DFT results

Q: What does r2SCAN give for MgNbPtCu in F-43m?
A: The colour CIELAB (L*) is 80, the colour CIELAB (a*) is 4, the colour CIELAB (b*) is 8 and the colour CIELAB (C*) is 9.

Task: estimate the r2SCAN+U result for Ba2CrO4 in No. 62.
Answer: energy above hull 0.0 meV/atom and density 5.47 g/cm³